First-principles data

When electrons in UTiNb$_2$O$_{10}$ in Fddd is calculated with HSE06 with spin–orbit coupling (remark: The electrons are so heavy that they may hop rather than move in bands, which the calculation assumes), the thermopower at 900 K for a doping level of 1e+18 cm⁻³ is -836 uV/K, the thermopower at 900 K for a doping level of 1e+19 cm⁻³ is -638 uV/K, the thermopower at 900 K for a doping level of 1e+20 cm⁻³ is -439 uV/K and the thermopower at 900 K for a doping level of 1e+21 cm⁻³ is -237 uV/K.

We ran r²SCAN+rVV10 on rock-salt barium polonide and found that its mean atoms-in-molecules (AIM) basin volume for Ba is 30.6 Å³ and its mean atoms-in-molecules (AIM) basin volume for Po is 60.7 Å³.